Crystal & Space group & Method & Volume of the unit cell [Å³] & Number of formula units Z \\
\hline
Al₂W₃Ti₂Ta & C2 & optB88-vdW & 259.8 & 2 \\